Q: What does DFT-r2SCAN give for ScCuAsCl (P-3m1)?
A: The volume of the conventional unit cell is 162.9 Å³ and the number of atoms in the cell is 8.

Task: estimate the DFT-PBEsol result for CsRbH2Cl4 (I422).
Answer: unit cell volume 441.0 Å³, number of formula units Z 2 and volume per atom 27.56 Å³

Q: What does DFT-PBEsol give for VNi3 (P6_3/mmc, hexagonal)?
A: The unit cell volume is 86.19 Å³, the number of atoms in the cell is 8 and the volume per atom is 10.77 Å³.

Task: estimate the DFT-PBEsol result for MnV2B4 (Imm2, orthorhombic).
Answer: cell volume 113.9 Å³ and number of atoms in the cell 14